Computed values

r²SCAN predicts that rhodium monoboride (RhB) (Pnma) has an interband ε2 (0.5 eV) of 9.0, an interband ε2 (0.75 eV) of 21, an interband ε2 (1 eV) of 18, an interband ε2 (1.25 eV) of 30, an interband ε2 (1.5 eV) of 38 and an interband ε2 (2 eV) of 33.

r2SCAN+rVV10 predicts that Na2AgPbCl8 (P-1) has an electron density of states mass of 16 m_e, an effective density of conduction states at 300 K of 1.6e+21 per cm³, a distance to the next conduction band of its spin of 0.12 eV, a hole mass of 12 m_e, a hole density of states mass of 11 m_e and an effective density of valence states at 300 K of 8.7e+20 per cm³.

r2SCAN+U predicts that Mg2MoO4 (P4122) has a mean on site force constant (Mg) of 182 N/m, a mean on site force constant (Mo) of 443 N/m and a mean on site force constant (O) of 215 N/m.

r2SCAN + SOC gives n-type conduction in Ag2PdP2O7 (C2/c) a highest power factor over relaxation time (300 K) of 9.3 ×10¹⁰ W/(m K² s), a highest power factor over relaxation time (600 K) of 15 ×10¹⁰ W/(m K² s) and a highest power factor over relaxation time (900 K) of 16 ×10¹⁰ W/(m K² s).